First-principles data

Formula & Space group & Functional & Result \\
\hline
Ba2Br2H5Na2Rb & I4/mmm & r²SCAN & volume of the conventional unit cell 530.2 Å³; number of atoms in the cell 24 \\
C2Cd3O6 & P-1 & r²SCAN & unit cell volume (Z = 2) 312.4 Å³ \\
AsPt6SbTe2 & R3m & r2SCAN+D4 & unit cell volume (hexagonal axes) 604.5 Å³; number of atoms in the cell 30 \\
potassium fluoroborate & I41/a & r²SCAN & unit-cell volume 320.9 Å³; number of formula units Z 4 \\